First-principles data

formula; space group; theory; bulk modulus [GPa]
As2 Cs1 H2 O8 Sc1; P-1, No. 2; r2SCAN meta-GGA; 45
Co2 Cu7 Pt3; Cmmm, No. 65; MACE-MPA-0 (machine-learned potential); 169